Computed values

Calculations on Zn<sub>2</sub>PbGeAs<sub>4</sub> (I-4, no. 82) with r2SCAN yield a cell volume of 392.6 Å³ and a number of formula units Z of 2.

With PBEsol, we obtain for B2 ruthenium aluminide (Pm-3m, no. 221) a unit cell volume of 26.36 Å³ and a number of formula units Z of 1.

With vdW-DF3-opt1, we obtain for rock-salt magnesium telluride a volume of the conventional unit cell of 207.8 Å³ and a number of formula units Z of 4.

Calculations on CsSbO3 (Pm-3m) with r2SCAN yield a unit cell volume of 70.74 Å³ and a number of formula units Z of 1.